Calculated properties

Y12Co6Bi (space group Im-3); DFT (r2SCAN); V_zz at the Bi nucleus 0.00 ×10²¹ V/m²
Ag2ZrTe3 (space group C2/m); hybrid DFT (HSE06); κ_ph at 300 K along the most thermally conductive direction, from the BTE at the HSE06 level 1.05 W m-1 K-1
Cu2GeS2Te2Zn (space group Fmm2, orthorhombic); DFT-PBEsol; formation energy -0.26 eV/atom
bcc Cr (111)/cubic Mg2Sn (111); r2SCAN+rVV10; minimum interfacial distance 2.63 Å; interface dipole potential step ΔV 0.54 eV
lanthanum zinc selenide La5ZnSe4 (space group I4/m, tetragonal); r2SCAN+rVV10; nearest-neighbour bond length d(La–Se) 3.04 Å; nearest-neighbour bond length d(La–Zn) 3.05 Å
intermetallic CuAuGa (space group Ama2, orthorhombic); DFT (r2SCAN); unscreened free-carrier plasma energy ħω_p 7.33 eV; unscreened plasma energy (minimum over polarisation directions) 7.04 eV; position of the lowest plasmon resonance 12.69 eV; LSPR quality factor −ε′/ε″ (λ = 633 nm) 0.83; fraction of incident sunlight absorbed by an opaque specimen 28 %; T_vis of a 10 nm film 25 %
D024 Pd3Ti (space group P63/mmc, hexagonal); DFT (r2SCAN); incompressibility 198 GPa
Cu2O4Sb2Se2Y (space group I4/mmm, tetragonal); r2SCAN+rVV10; Drude plasma energy ħΩ_p 2.03 eV; Fermi-surface rms average of v_F 3.75 ×10⁵ m/s; bulk resistivity × electron mean free path 45.7 ×10⁻¹⁶ Ω m²; smallest intraband plasma frequency 0.58 eV; highest plasma frequency ω_p in any direction 2.45 eV; ρ × λ (best axis) 31.6 ×10⁻¹⁶ Ω m²